Simulation summary

GaS (P-6m2), As on S's site, site 2i at 2/3 1/3 0.15 by r2SCAN+rVV10 with HSE06 band edges => spectral width of the emission at T = 300 K (e⁻ capture, initial q = 0) 0.33 eV
ZnTmCsSe3 (Cmcm), Tm vacancy by r2SCAN+rVV10 with HSE06 band edges (remark: further charges may be stable) => spectral width of the emission at T = 300 K (e⁻ capture, initial q = -2) 0.36 eV
cubic strontium titanate, Ni replacing Ti by r2SCAN with HSE06 band edges (remark: further charges may be stable; The perfect crystal gains by a distortion that a defect or a carrier set off in another calculation, so it is probably unstable at 0 K, and these numbers are for the undistorted form) => spectral width of the emission at T = 300 K (e⁻ capture, initial q = -1) 0.70 eV
ThRb2F6 (P-62m), O replacing F, Wyckoff 3f, x = 0.22, y = 0, z = 0 by r2SCAN with HSE06 band edges => spectral width of the emission at T = 300 K (e⁻ capture, initial q = 0) 0.83 eV
ScBa2SbO6 (Fm-3m), Ba vacancy by r2SCAN with HSE06 band edges (remark: further charges may be stable) => spectral width of the emission at T = 300 K (e⁻ capture, initial q = -1) 0.59 eV
CaGa2Se4 (I422), Ga on Se's site by r2SCAN+rVV10 with HSE06 band edges (remark: further charges may be stable) => PL band width W(300 K) for hole capture by the 0 state 0.47 eV
BaTeS3 (Pnma), S vacancy, crystallographic site 8d, x/a = 0.12, y/b = 0.51, z/c = 0.84 by r2SCAN+rVV10 with HSE06 band edges (remark: further charges may be stable) => spectral width of the emission at T = 300 K (e⁻ capture, initial q = +1) 0.36 eV
Ti4Lu2O11 (C2/c), Zr replacing Lu by r2SCAN with HSE06 band edges (remark: further charges may be stable) => PL band width W(300 K) for hole capture by the 0 state 0.42 eV
GaLa2N3 (C2/c), Zr replacing La, 8f site, fractional coordinates 0.24, 0.21, 0.85 by r2SCAN with HSE06 band edges (remark: further charges may be stable) => PL band width W(300 K) for hole capture by the 0 state 0.37 eV
TiSnO3 (P21/m), F on O's site, site 2e at 0.81 0.25 0.33 by r2SCAN+rVV10 with HSE06 band edges => PL band width W(300 K) for hole capture by the 0 state 0.52 eV
Y4GeO8 (Pnma), O vacancy, 4c site (0.12, 0.25, 0.78) by r2SCAN with HSE06 band edges (remark: further charges may be stable) => PL band width W(300 K) for hole capture by the +1 state 0.66 eV
lithium orthogermanate (Li4GeO4) (Cmcm), F replacing O, 8f site, fractional coordinates 0, 0.2, 0.51 by r2SCAN with HSE06 band edges => PL band width W(300 K) for hole capture by the 0 state 0.90 eV